Simulation summary

orthorhombic Cu5Sb2 (Ibam) was studied in r²SCAN, where its states at the Fermi level per eV per atom of its element (Cu 3d) equals 0.098, its states at the Fermi level per eV per atom of its element (Sb 5s) equals 0.065 and its states at the Fermi level per eV per atom of its element (Sb 5p) equals 0.49.
Within r2SCAN+U, cubic AlMoF6 (Fm-3m) is found to have a distance to the next valence band of its spin of 0.11 eV.
Within r²SCAN, Ti6NiC4 (Cmcm) is found to have a plasma frequency of 2.80 eV, a rms Fermi velocity of 3.32 ×10⁵ m/s, a resistivity times mean free path of 22.3 ×10⁻¹⁶ Ω m², a lowest plasma frequency of 1.58 eV, a highest plasma frequency of 3.87 eV and a resistivity times mean free path along best axis of 11.9 ×10⁻¹⁶ Ω m².
orthorhombic In3GaP2As2 (Amm2) (+2.25% [100]/[010] shear strain) was studied in r²SCAN, where its lowest optical phonon at the zone centre (negative if imaginary) equals 47.11 cm⁻¹.
Within r²SCAN, the (010) monoclinic Fe3Ir8 surface (C2/m) (terminated by Fe3Ir8 over Fe3Ir8) is found to have an outer atoms move out from slab middle (Ir) of -0.09 Å and an outer atoms move out from slab middle (Fe) of -0.03 Å.
Within rev-vdW-DF2, BiSeCl (P63mc) is found to have a density of 6.016 g/cm³, a mean distance to the nearest neighbour of 2.885 Å, a lattice constant a of 4.111 Å, a lattice constant c of 12.20 Å and a mean distance from the Se site to its 3 nearest neighbours of 2.851 Å.
Within r²SCAN, LaRhPtIn2 (P4/nmm) is found to have an absorption of a small sphere in water (400 to 700 nm) of 21 μm²/μm³ and an absorption of a small sphere in water (700 to 1350 nm) of 6.1 μm²/μm³.
triclinic AgGaBr2I2 (P1) was studied in PBEsol, where its static dielectric constant equals 6.
Within LDA, tetragonal TiIrAl5 (P4/mmm) is found to have a density of states within about 0.4 eV of the Fermi level of 0.446 states/eV per atom.
Within r2SCAN+rVV10 shifted to the HSE06 gap, monoclinic HgSbI (C2/m) is found to have a computed onset above band gap of 0.44 eV, an onset of direct absorption at 10 per μm of 2.07 eV, a direct absorption at 589 nm of 11 per μm and an efficiency of an ideal solar cell 0.5 μm thick by direct absorption of 19.5 %.
The Mössbauer signal from 193Ir nuclei in orthorhombic Nb6WIr (Amm2) was studied in r²SCAN, where its isomer shift against Ir metal (Ir) equals 1.46 mm/s.
Within r2SCAN+rVV10, orthorhombic Ba3Al2Sb4 (Pnma) is found to have an elastic constant (C11) of 50.2 GPa, an elastic constant (C12) of 20.6 GPa, an elastic constant (C13) of 23.7 GPa, an elastic constant (C22) of 50.4 GPa, an elastic constant (C23) of 22.0 GPa and an elastic constant (C33) of 65.0 GPa.
monoclinic KTlMnCl4 (P2_1/m) was studied in r2SCAN+U+rVV10 shifted to the HSE06 gap, where its refractive index at long wavelengths equals 1.77, its electronic permittivity equals 3.14, its refractive index at 589 nm equals 1.81, its birefringence at long wavelengths equals 0.042, its birefringence at 589 nm equals 0.047 and its Abbe number equals 30.
orthorhombic GdSeI (Pmmn) was studied in r2SCAN+rVV10, where its energy above hull equals 7 meV/atom, its cohesive energy equals 4.72 eV/atom, its density equals 5.59 g/cm³ and its formation energy with spin-orbit coupling equals -1.898 eV/atom.
stannite-type Cu2HgSiTe4 was studied in HSE06, where its computed least direct gap equals 0.84 eV.
tetragonal BaAlGeF (P4/nmm) was studied in HSE06 + SOC, where its undoped Seebeck coefficient with scattering by density of states (300 K) equals -22 μV/K, its undoped Seebeck coefficient with scattering by density of states (600 K) equals -41 μV/K and its undoped Seebeck coefficient with scattering by density of states (900 K) equals -46 μV/K.